Simulation summary

According to r²SCAN+rVV10, C8H12O8Si [P-42_1c] has an energy above the ground-state hull of 179 meV atom⁻¹, an atomisation energy per atom of 4.84 eV per atom and a crystal density of 1.60 g/cm³.

According to r²SCAN+rVV10, C16H9ClF3N3O2 [Pc] has an energy above the ground-state hull of 353 meV atom⁻¹, an atomisation energy per atom of 5.20 eV per atom and a crystal density of 1.67 g/cm³.

At the r²SCAN+U level, U2NaRb2O7 [Cmcm] shows an energy above the ground-state hull of 66 meV atom⁻¹ and a crystal density of 6.19 g/cm³.

At the r2SCAN meta-GGA level, Ho2CF2 [P-3m1] (remark: 4f levels left out) shows an energy above the ground-state hull of 0.0 meV atom⁻¹ and a crystal density of 8.83 g/cm³.

According to r2SCAN meta-GGA, RbTl3Se2O8 [P-3m1] has an energy above the ground-state hull of 10 meV atom⁻¹, an atomisation energy per atom of 3.54 eV per atom, a crystal density of 6.08 g/cm³ and a heat of formation with spin-orbit effects included of -1.018 eV per atom.

At the r²SCAN+rVV10 level, C14H9LaN2O10 [P-1] shows an energy above the ground-state hull of 161 meV atom⁻¹, an atomisation energy per atom of 5.57 eV per atom and a crystal density of 2.40 g/cm³.

At the r²SCAN+rVV10 level, Ag2IF·H2O [P2_1] shows an energy above the ground-state hull of 0.0 meV atom⁻¹, an atomisation energy per atom of 3.21 eV per atom, a crystal density of 5.76 g/cm³ and a heat of formation with spin-orbit effects included of -0.891 eV per atom.

According to r2SCAN meta-GGA, UAuNaS3 [Cmcm] has an energy above the ground-state hull of 52 meV atom⁻¹, an atomisation energy per atom of 4.43 eV per atom, a crystal density of 6.37 g/cm³ and a heat of formation with spin-orbit effects included of -1.283 eV per atom.